1. Ti5Te6 (C2/m, no. 12): r2SCAN+rVV10 conventional cell volume 522.5 Å³, number of formula units Z 2
2. Ni5Fe (P2/m, no. 10): r2SCAN+rVV10 cell volume (Z = 1) 63.67 Å³
3. GdBiAl2O6 (R3): r2SCAN cell volume (hexagonal axes) 318.0 Å³, number of formula units Z 3, volume per atom 10.60 Å³
4. MnTe (P6_3/mmc, no. 194): PBEsol unit cell volume 85.96 Å³, number of formula units Z 2
5. NaCl-type NaH: PET-OMAD-S (machine-learned potential) volume of the unit cell (8 atoms) 110.3 Å³
6. CrSrNaF6 (P2_1/c, no. 14): r2SCAN+U unit cell volume (36 atoms) 493.2 Å³, volume per atom 13.70 Å³
7. SrC2 (C2/m, no. 12): HSE06 unit cell volume (12 atoms) 232.7 Å³
8. BiRhSm (P-62m, no. 189): r2SCAN volume of the unit cell (9 atoms) 206.4 Å³
9. graphite (C) (P6_3/mmc, no. 194): r2SCAN+rVV10 unit cell volume (4 atoms) 34.88 Å³, volume per atom 8.720 Å³
10. AgPtTa6 (Pm-3, no. 200): r2SCAN unit cell volume (Z = 1) 139.5 Å³
11. Zn2AsI (P-6m2, no. 187): PET-MAD-S 1.6 (machine-learned potential) unit cell volume (4 atoms) 90.36 Å³
12. HgYCsSe3 (Cmcm, no. 63): r2SCAN0 conventional cell volume (24 atoms) 761.5 Å³
13. Ga7As6Bi (I-4m2, no. 119): r2SCAN unit cell volume (Z = 2) 670.0 Å³
14. TbW2Si2C (P4/mmm): r2SCAN volume of the conventional unit cell 93.54 Å³, number of formula units Z 1
15. AlGaN2 (Cm, no. 8): r2SCAN cell volume 174.5 Å³, number of formula units Z 4
16. ScAlO3 perovskite (Pnma): optB86b-vdW volume of the unit cell 187.4 Å³, number of atoms in the cell 20
17. Na3Cl2Br (P-6m2): PBE+D3(BJ) volume of the conventional unit cell (Z = 1) 139.6 Å³
18. Nb3C2 (P-3m1, no. 164): HSE06 volume of the unit cell 64.39 Å³, number of atoms in the cell 5, volume per atom 12.88 Å³
19. CuSiF6 (P-1, no. 2): SevenNet-l3i5 (machine-learned potential) conventional cell volume 91.28 Å³, number of formula units Z 1
20. Zr3N2O3 (Cmc2_1, no. 36): PBE unit cell volume 462.2 Å³, number of atoms in the cell 32, volume per atom 14.44 Å³
21. LiN3 (R-3m, no. 166): r2SCAN unit cell volume (hexagonal axes) 129.3 Å³, number of formula units Z 3
22. V3Nb (P4/nmm, no. 129): SevenNet-l3i5 (machine-learned potential) volume of the conventional unit cell (8 atoms) 115.5 Å³
23. Pd2LiH (Fd-3m, no. 227): r2SCAN volume of the conventional unit cell 484.2 Å³, number of formula units Z 8
24. Co2PSb (P-6m2): PET-OMat-S (machine-learned potential) cell volume V (4 atoms) 58.05 Å³